Simulation summary

formula	symmetry	system	method	remark	net moment [μB/atom]
CrRh₄ intermetallic	I4/mmm, No. 139	-	r2SCAN meta-GGA	-	0.00
ordered In₀.₅Ga₀.₅As	Pmc2₁, No. 26	-	r2SCAN+rVV10	-	0.00
platinum pentafluoride (PtF₅)	P2₁/c, No. 14	-	r2SCAN+rVV10	-	0.17
CsAgF₅ (cesium silver fluoride)	Immm, No. 71	-	r2SCAN meta-GGA	-	0.00
T′-phase lanthanum cuprate	-	-	r2SCAN meta-GGA	-	0.00
Li₅BO₄	Pmmn, No. 59	-	r2SCAN meta-GGA	-	0.00
SbTe₂	P-3m1, No. 164	-	vdW-DF-cx	-	0.00
Nb₂GaSi₃ (niobium gallium silicide)	C2, No. 5	-	r2SCAN meta-GGA	-	0.00
Cu₂FeO₂(BO₃)	P2₁/c, No. 14	-	r2SCAN+U	-	0.00
V₄Pd₅ intermetallic	Immm, No. 71	-	r2SCAN meta-GGA	-	0.00
Th3InC2	P63/mmc	-	r2SCAN meta-GGA	-	0.00
NbMo₄Ni₄P₄ (niobium molybdenum nickel phosphide)	I4/m, No. 87	-	r2SCAN meta-GGA	-	0.00
Ti₅Fe₆Al intermetallic	Immm, No. 71	-	r2SCAN meta-GGA	-	0.00
CaYPt₄Si₄ (calcium yttrium platinum silicide)	P4mm, No. 99	-	r2SCAN meta-GGA	-	0.00
Na₂PtPaO₆ (sodium platinum protactinium oxide)	R-3, No. 148	-	r2SCAN meta-GGA	-	0.00
Ba₃AlO (barium aluminum oxide)	Pm-3m, No. 221	-	r2SCAN meta-GGA	-	0.15
CaMnFeSi₂ (calcium manganese iron silicide)	I-4m2, No. 119	(100) surface plane, 3.8 Å film	DFT (PBEsol)	doubtful	0.93
Mg₃Pt₁₂Sb (magnesium platinum antimonide)	P4/mmm, No. 123	-	r2SCAN meta-GGA	-	0.00
C₂₂H₃₆F₈I₂N₂O₂	P-1, No. 2	-	r2SCAN+rVV10	-	0.00
KPbO₃ (potassium lead oxide)	Pm-3m, No. 221	-	r2SCAN+rVV10	-	0.20
PbU₂S₅ (lead uranium sulfide)	P2₁/c, No. 14	-	r2SCAN meta-GGA	-	0.50
La₈Mg₃Co₂ intermetallic	C2/m, No. 12	-	r2SCAN meta-GGA	-	0.00
ordered AmOBr₀.₅Cl₀.₅	P4mm, No. 99	+1% biaxial strain in the (100) plane	DFT (PBEsol)	-	2.00
Ag₈GaAs₇Se₁₆	P-1, No. 2	-	r2SCANh	-	0.00